At the r2SCAN+rVV10 level, SrIn2Bi [P4/mmm] shows an incompressibility of 38 GPa.
At the r2SCAN+U level, monoclinic chromium(III) molybdate [C2/c] shows a total magnetic moment per atom of 0.00 μ_B/atom.
At the a hydrogen-like model (on r2SCAN's band mass) level, substitutional gallium on the silicon site (Ga$_{\mathrm{Si}}$) in tetragonal ordered Ge$_{0.75}$Si$_{0.25}$ [P$\bar{4}$m2] (remark: a hydrogen-like estimate) shows a depth ΔE of the deepest defect level from the closer of E$_{c}$ and E$_{v}$ of 0.01 eV and a Ga acceptor level above the valence band maximum of 0.01 eV.
At the r2SCAN level, Ba2SiO2S2 [P21/m] (at 600 K) shows an a-axis lattice thermal conductivity of 0.93 W m-1 K-1, a κ$_{L}$,b of 1.6 W m-1 K-1 and a lattice thermal conductivity along the c axis of 0.92 W m-1 K-1.
According to PBEsol, a neutral He interstitial in Sr2AuAg3Al4 [P-4m2] (30-atom cell) has a density of states within about 0.4 eV of the Fermi energy of 0.460 states/eV per atom.
According to PBEsol+DMFT, rhombohedral CaIr$_{3}$RhSr [R3m] has a maximum dynamically screened moment of a d shell in the paramagnetic state of 0.086 μ_B, a highest instantaneous on-site magnetic moment of the d electrons of 1.163 μ_B and an effective mass enhancement of 1.039.
At the r2SCAN level, orthorhombic Mn$_{5}$Si [Amm2] shows a V$_{zz}$(Si) of 0.57 ×10²¹ V/m² and an asymmetry parameter η of the Si EFG tensor of 0.51.
At the SevenNet-l3i5 (machine-learned potential) level, rhombohedral H$_{2}$HfTe [R3m] shows a cell volume per atom of 14.7 Å³/atom.